{"compound": "BaGaRh₂", "space_group": "R3̄m, no. 166", "method": "DFT-PBEsol", "remark": "doubtful", "Drude plasma energy (along c) [eV]": 1.812}
{"compound": "Ba2NiZnAs2", "space_group": "P-6m2", "method": "DFT-PBEsol", "remark": "doubtful", "Drude plasma energy (along c) [eV]": 1.483}